* NbAu₃Te₄ (space group P4̄3m): r2SCAN+rVV10 shifted to the HSE06 gap absorption coefficient at 589 nm from direct transitions 24 per μm, limiting efficiency of a 0.5-micrometre-thick solar cell based on the direct absorption spectrum 19.6 %
* CuSb2Xe2F16 (space group P21/c): r2SCAN+rVV10 shifted to the HSE06 gap absorption coefficient at 589 nm from direct transitions 0.00 per μm, limiting efficiency of a 0.5-micrometre-thick solar cell based on the direct absorption spectrum 0.0 %
* SnSrBa (space group F4̄3m): r2SCAN shifted to the HSE06 gap absorption coefficient at 589 nm from direct transitions 23 per μm, limiting efficiency of a 0.5-micrometre-thick solar cell based on the direct absorption spectrum 23.1 %
* Bi₄Ag₃La₃ (space group I4̄3d): r2SCAN shifted to the HSE06 gap + spin-orbit coupling absorption coefficient at 589 nm from direct transitions 57 per μm, limiting efficiency of a 0.5-micrometre-thick solar cell based on the direct absorption spectrum 13.1 %